- C18H14BrN3O2 (space group P-1): r2SCAN+rVV10 mean Bader basin volume (C) 9.4 Å³, mean Bader basin volume (H) 6.1 Å³, mean Bader basin volume (O) 18.8 Å³, mean Bader basin volume (N) 11.5 Å³, mean Bader basin volume (Br) 37.7 Å³
- cubic Mn3Ge (space group Pm-3m, No. 221): mBEEF calculated band gap 0.00 eV [experiment: Mn3Ge (phase not stated): band gap = 0 eV (a metal, no gap)]
- tetragonal SnCdCs2Te4 (space group I-4, No. 82): DFT-r2SCAN volume 44.4 Å³ per atom
- hexagonal Al6Hf2Sc (space group P6/mmm, No. 191): DFT-r2SCAN resistivity times mean free path along worst axis 34.4 ×10⁻¹⁶ Ω m²